Simulation summary

Crystal & Symmetry & Functional & Result \\
\hline
TiVInC & P-6m2 & r2SCAN & energy above hull 7 meV/atom; cohesive energy 5.45 eV/atom; states at Fermi level 0.42 per eV per atom; unenhanced Sommerfeld coefficient 3.92 mJ/(mol K²); density 6.62 g/cm³ \\
YMnNi4 & F-43m & r2SCAN & energy above hull 15 meV/atom; cohesive energy 4.64 eV/atom; states at Fermi level 0.82 per eV per atom; unenhanced Sommerfeld coefficient 11.58 mJ/(mol K²); density 7.70 g/cm³ \\
AgZn2GaSe4 & Pm & r2SCAN & energy above hull 57 meV/atom; cohesive energy 2.98 eV/atom; states at Fermi level 0.004 per eV per atom; unenhanced Sommerfeld coefficient 0.072 mJ/(mol K²); density 5.40 g/cm³ \\
La3Cu2AmO8 & P4mm & r2SCAN & energy above hull 12 meV/atom; cohesive energy 5.99 eV/atom; states at Fermi level 0.30 per eV per atom; unenhanced Sommerfeld coefficient 9.8 mJ/(mol K²); density 7.78 g/cm³; formation energy with spin-orbit coupling -2.828 eV/atom \\
Ta6C3N & R3 & r2SCAN & energy above hull 74 meV/atom; cohesive energy 8.30 eV/atom; states at Fermi level 0.45 per eV per atom; unenhanced Sommerfeld coefficient 10.7 mJ/(mol K²); density 14.91 g/cm³; formation energy with spin-orbit coupling -0.764 eV/atom \\
Sc2Zn3Ge3 & Pmmm & r2SCAN & energy above hull 79 meV/atom; cohesive energy 3.41 eV/atom; states at Fermi level 0.33 per eV per atom; unenhanced Sommerfeld coefficient 6.32 mJ/(mol K²); density 6.28 g/cm³ \\
ordered Zr3In0.5Al0.5 & P4/mmm & r2SCAN & energy above hull 0.0 meV/atom; cohesive energy 5.32 eV/atom; states at Fermi level 0.69 per eV per atom; unenhanced Sommerfeld coefficient 6.52 mJ/(mol K²); density 6.62 g/cm³ \\
SrSb3 & C2/m & r²SCAN+rVV10 & energy above hull 3 meV/atom; cohesive energy 3.19 eV/atom; states at Fermi level 0.15 per eV per atom; unenhanced Sommerfeld coefficient 1.44 mJ/(mol K²); density 5.84 g/cm³; formation energy with spin-orbit coupling -0.612 eV/atom \\